Sr$_{5}$Se$_{7}$ (P-1) / HSE / electronic permittivity: 4.99 / refractive index: 2.23 / birefringence: 0.395 / reflectance below the gap: 0.146 / electronic polarisability: 51.4 Å³ per formula unit
Sc$_{4}$MgRu$_{3}$ (P4/mmm) / r²SCAN / mean Bader charge (Sc): 1.41 e / mean Bader charge (Mg): 1.25 e / mean Bader charge (Ru): -2.30 e
Pd2Ag5 (C2/m) / r²SCAN / interband ε2 (0.5 eV): 35 / interband ε2 (0.75 eV): 15 / interband ε2 (1 eV): 10 / interband ε2 (1.25 eV): 8.5 / interband ε2 (1.5 eV): 10 / interband ε2 (2 eV): 11
TaNiGa (F-43m) / r²SCAN / electron Frohlich coupling: 0.115 / electron polaron binding: 4.2 meV / electron polaron mass: 0.43 m_e / hole Frohlich coupling: 0.091 / hole polaron binding: 3.3 meV / hole polaron mass: 0.30 m_e
LuBiV$_{2}$O$_{8}$ (I-4m2) / r²SCAN / density: 6.247 g/cm³ / mean distance to the nearest neighbour: 1.816 Å / lattice constant a: 7.175 Å / lattice constant c: 6.339 Å / mean distance from Bi to its 8 nearest neighbours: 2.423 Å / mean distance from Lu to its 8 nearest neighbours: 2.355 Å
Pd$_{5}$AgZn$_{6}$ (Cmmm) / r²SCAN / interband ε2 (3 eV): 7.7 / interband ε2 (5 eV): 6.4
SiYBO$_{x}$ glass (Si:Y:B = 70:16:14) / r2SCAN+rVV10 (remark: a learned potential made the glass) / longitudinal speed of sound: 5.14 km/s / transverse speed of sound: 2.95 km/s
SnV$_{2}$Cl$_{6}$ (C2/m) / r2SCAN+U+rVV10 / hole mass (along b): 3.3 m_e / hole mass (at 6° from [101]): 8.0 m_e / hole mass (at 19° from [10−1]): 12 m_e
RhNiP (F-43m) / HSE / density of states within about 0.2 eV of the Fermi level: 0.351 states/eV per atom / mean Fermi velocity: 6.099 10⁵ m/s
BeAu/ZnO(0001) metal-semiconductor junction / r2SCAN with HSE06 band edges (remark: this method failed its lab check) / electron barrier: 0.52 eV / hole barrier: 1.98 eV
Be$_{2}$Zn$_{3}$Se$_{5}$ (R3m) / r²SCAN / formation energy: -0.8 eV per atom
MnAs$_{2}$O$_{6}$ (P-31m), for T = 300 K / r2SCAN+U / median speed (heat carriers along the best direction): 2.9 km/s / median lifetime (heat carriers along the best direction): 9.7 ps